Computed values

formula; space group; case; theory; remark; result
Rh3Zn7; C2/m; -; r2SCAN; metallic, and in good metals electrons carry most of the heat; "B/G ratio 2.55; longitudinal sound velocity 4.98 km s⁻¹; speed of sound (transverse waves) 2.53 km s⁻¹; v_m 2.83 km s⁻¹; Debye temperature 354 K; minimum phonon thermal conductivity 0.98 W/(m·K)"
La2TiN3; Immm; -; r2SCAN; -; net spin moment 0.00 μB/atom
brannerite-type CuV2O6; C2/m; neutral missing copper atom (Va_{Cu}), Cu-rich; r2SCAN; -; energy of formation 4.08 eV
CrTi5(PO4)6; P1; -; r²SCAN+U; -; "elastic stiffness constant C45 -5.3 GPa; elastic stiffness constant C46 -1.2 GPa; elastic stiffness constant C56 3.1 GPa"
MoNi5Pt6; Cmmm; -; r2SCAN; -; N(E_F) 0.94 per eV per atom
Y5SbTe5; C2/m; -; r²SCAN+rVV10; -; "main component V_zz of the EFG tensor at Sb 3.27 ×10²¹ V/m²; EFG asymmetry parameter η at the Sb site 0.12; absolute value of the nuclear quadrupole coupling constant of antimony 42.9 MHz; frequency of the uppermost Sb NQR line 12.8 MHz"
BaSr3Ni; Pm-3m; -; r2SCAN; -; "ε″ (interband, 0.5 eV) 34; ε″ (interband, 0.75 eV) 24; ε″ (interband, 1 eV) 22; ε″ (interband, 1.25 eV) 19; ε″ (interband, 1.5 eV) 15; ε″ (interband, 2 eV) 9.1"
CeVSbO6; P-31c; -; r²SCAN+U; -; "mean Ce Bader volume 16.4 Å³; mean V Bader volume 7.5 Å³; mean Sb Bader volume 8.9 Å³; mean O Bader volume 13.6 Å³"